First-principles data

## Y2Cr2In [Cmmm]
DFT-PBEsol results
polycrystalline shear wave velocity: 2.178 km s⁻¹
elastic Debye temperature θ_D: 264.1 K

## La3Au3AsP2H3 [R3]
DFT-PBEsol results
polycrystalline shear wave velocity: 2.370 km s⁻¹
elastic Debye temperature θ_D: 303.0 K

## Pb3Sn3Te5Se [C2/m]
MACE-MPA-0 (machine-learned potential) results
polycrystalline shear wave velocity: 1.688 km s⁻¹
elastic Debye temperature θ_D: 174.2 K

## ordered Cd0.5Hg0.5S0.25Se0.75 [Amm2]
DFT-PBEsol results
polycrystalline shear wave velocity: 1.486 km s⁻¹
elastic Debye temperature θ_D: 165.1 K

## ZrCo7 [P-6m2], on the lattice of TiCo7
DFT-PBEsol results
polycrystalline shear wave velocity: 3.104 km s⁻¹
elastic Debye temperature θ_D: 470.3 K